With SOGGA, we obtain for Ag4Mg3Sc [#123] a mean density of states in a window of roughly ±0.2 eV centred on E_F of 0.463 states/eV per atom.
With DFT (LDA), we obtain for NbTi2 [#227] a mean density of states in a window of roughly ±0.2 eV centred on E_F of 2.013 states/eV per atom and a max. atomic spin moment m_s of 0.000 Bohr magnetons.
Calculations on Cu4Ni2Pd [#2] with optB86b-vdW yield a mean density of states in a window of roughly ±0.2 eV centred on E_F of 0.735 states/eV per atom.
Calculations on GaPdRhTi [#216] with WC yield a mean density of states in a window of roughly ±0.2 eV centred on E_F of 0.871 states/eV per atom and an average electron speed at the Fermi level of 2.694 10⁵ m/s.
With BEEF-vdW, we obtain for Ge3SSeTe4 [#156] (on the lattice of Hf3SSeTe4) a mean density of states in a window of roughly ±0.2 eV centred on E_F of 0.633 states/eV per atom.
Calculations on InV3 [#223] (at 6 GPa) with DFT-PBEsol yield a mean density of states in a window of roughly ±0.2 eV centred on E_F of 1.887 states/eV per atom.
Calculations on CsCl-type ruthenium monosilicide (+1.12% shear strain between [110] and [001]) with TM yield a mean density of states in a window of roughly ±0.2 eV centred on E_F of 0.113 states/eV per atom, a strain energy E_s of 0.439 meV per atom and a shear stress of 1.052 GPa.
Calculations on SrLaRu2Ge2 [P4mm] with AM05+SOC yield a mean density of states in a window of roughly ±0.2 eV centred on E_F of 0.765 states/eV per atom.
Calculations on TiMoCo3Pt3 [P-4m2] with DFT (r2SCAN) yield a mean density of states in a window of roughly ±0.2 eV centred on E_F of 0.685 states/eV per atom, a spin polarisation near the Fermi level of -26.01 % and a max. atomic spin moment m_s of 1.837 Bohr magnetons.
With DFT (LDA), we obtain for WMn2GaB4 [Pmmm] a mean density of states in a window of roughly ±0.2 eV centred on E_F of 0.490 states/eV per atom, a spin polarisation near the Fermi level of 22.15 %, a max. atomic spin moment m_s of 0.895 Bohr magnetons, a MAE (positive for easy axis) of 0.010 meV per atom, a volumetric magnetocrystalline anisotropy K_mc (positive for easy axis, negative for easy plane) of 0.176 MJ/m³ and an orbital magnetic moment of the most magnetic element of 0.002 Bohr magnetons.
With DFT (r2SCAN), we obtain for CaIrSn [#129] a mean density of states in a window of roughly ±0.2 eV centred on E_F of 0.452 states/eV per atom.
With DFT (r2SCAN), we obtain for Sn2TiSe6 [P-31m] a mean density of states in a window of roughly ±0.2 eV centred on E_F of 0.167 states/eV per atom.
With DFT (r2SCAN), we obtain for GePd2 [#194] a mean density of states in a window of roughly ±0.2 eV centred on E_F of 0.491 states/eV per atom.
Calculations on NiAl [Imma] with WC yield a mean density of states in a window of roughly ±0.2 eV centred on E_F of 0.247 states/eV per atom and an average electron speed at the Fermi level of 6.806 10⁵ m/s.
Calculations on NiPd2Si2 [#156] with OFR2 yield a mean density of states in a window of roughly ±0.2 eV centred on E_F of 0.663 states/eV per atom.
With hybrid DFT (HSE06), we obtain for a (010)-oriented film of Pt2W (about 8 Å thick, with Au for the outermost Pt) a mean density of states in a window of roughly ±0.2 eV centred on E_F of 0.545 states/eV per atom.